Calculated properties

r²SCAN+rVV10 run on IrO₂(110) on a CaS(100) substrate (remark: this method failed a lab check: work of separation) finished: work per unit area to separate the interface into two free surfaces = 1.28 J m-2
r²SCAN+rVV10 run on CoGa(110) on a Fe₃Al₂Si₃(001) substrate (remark: this method failed a lab check: work of separation) finished: work per unit area to separate the interface into two free surfaces = 3.30 J m-2